Compound	Space group	Theory	Magnetic moment per formula unit [μB]
CaTe	Pm-3m, no. 221	DFT (r2SCAN)	0.00
Ti20PtCu16P24Te8	P-3m1, no. 164	DFT (r2SCAN)	0.00